Simulation summary

r²SCAN predicts that Au and Sn on each other's sites in SrAu2Sn2 [P4/nmm] (charge: 0) has an antisite pair formation energy (nearby sites) of 0.78 eV.
r²SCAN predicts that Sn and Zr on each other's sites in Zr5Sn3 [P63/mcm] (charge: 0) (remark: ends as another defect, in which an exchanged atom lies far from the site that it was given) has an antisite pair formation energy (nearby sites) of 3.71 eV.
r2SCAN+rVV10 gives the bismuth–lanthanum anti-site defect pair in anti-Th3P4-type La$_4$Bi$_3$ (charge: 0) an antisite pair formation energy (nearby sites) of 3.93 eV.
r²SCAN gives the copper–hafnium anti-site defect pair in Cu$_2$HfTe$_3$ [C2/m] (charge: 0) an antisite pair formation energy (nearby sites) of 1.92 eV.